* BaHo2O4 (#62): Boltzmann equation in the hybrid HSE06 off-diagonal fraction κ_OD/κ_L at 300 K from phonon Boltzmann transport at the HSE06 level 6.96 %, κ_L,max/κ_L,min at 300 K (HSE06, BTE) 2.43, HSE06-BTE phonon thermal conductivity at 300 K, minimised over all directions 3.71 W/m·K, average phonon broadening relative to mode frequency at 300 K from the BTE with the HSE06 hybrid functional 2.38 %, average lattice thermal conductivity at 300 K (HSE06) 5.65 W/m·K